Computed values

Ba5SrO2(CO4)2 (P21)
functional: DFT-r2SCAN
unit cell volume: 563.4 Å³
number of formula units Z: 2

YBi3O6 (I-42m, no. 121)
functional: r²SCAN+U
unit cell volume: 1356 Å³
number of atoms in the cell: 80

La2CoCrO6 (P2_1/c, no. 14)
functional: DFT-r2SCAN
unit cell volume (Z = 2): 228.4 Å³
volume per atom: 11.42 Å³

PbBi2S4 (R-3m, no. 166)
functional: r²SCAN+rVV10
unit cell volume (hexagonal axes, 21 atoms): 548.9 Å³